| Compound | Symmetry | Theory | Result |
|---|---|---|---|
| orthorhombic Mo2 N1 Zr1 | Cmmm | MACE-MPA-0 (machine-learned potential) | unit-cell volume (Z = 2) 116.9 Å³; volume per atom 14.61 Å³ |
| BaLaGaO4 | P212121 | r2SCAN | conventional cell volume 429.8 Å³; number of atoms in the cell 28 |
| tetragonal N5 W4 Zr1 | I4/m | r2SCAN | cell volume 215.7 Å³; number of formula units Z 2; volume per atom 10.78 Å³ |
| cubic Br6 Cs2 Cu1 In1 | Fm-3m | r2SCAN+rVV10 | cell volume (40 atoms) 1226 Å³ |